crystal	space group	theory	ΔE<sub>f</sub> [eV atom⁻¹]
Bi<sub>3</sub>InSb<sub>4</sub>O<sub>12</sub>	P1	r²SCAN	-1.38